Computed values

DFT (r2SCAN) predicts that tetragonal B2NAs (#115) (+1% isotropic strain within the (100) plane) has a c-axis length of 4.322 Å, a theoretical density of 4.714 g/cm^3, an average nearest-neighbor distance of 1.790 Å, a min. N–1NN distance of 1.720 Å, a longest N bond length in the first coordination shell of 1.739 Å and a (100) out-of-plane strain of -0.270 %.